Calculated properties

When monoclinic Fe$_{3}$Ni$_{6}$Rh (space group P2$_{1}$/m, no. 11) is calculated with DFT-r2SCAN, the computed band gap is 0.00 eV.

We ran DFT-HSE06 on hexagonal FrYS$_{2}$ (space group P6$_{3}$/mmc, no. 194) and found that its computed band gap is 3.02 eV.

We ran rev-vdW-DF2 on a nanosheet of InSb$_{2}$Te$_{4}$ (two layers, turned 180°, Te over a deeper Te) and found that its computed band gap is 0.00 eV.

When C10H10B2N4 (space group P21/m) is calculated with DFT-HSE06, the computed band gap is 5.19 eV.

We ran DFT-PBEsol on orthorhombic Ir$_{5}$RhCo$_{4}$ (space group Amm2, no. 38) and found that its computed band gap is 0.00 eV.

We ran DFT-HSE06 on PbSrSbBr (space group R3m) and found that its computed band gap is 1.53 eV.

When tetragonal RaGa$_{2}$Po$_{4}$ (space group I422, no. 97) is calculated with DFT-HSE06, the computed band gap is 0.52 eV.

When KNaReCl6 (space group P-31c) is calculated with r2SCAN+rVV10, the computed band gap is 2.03 eV.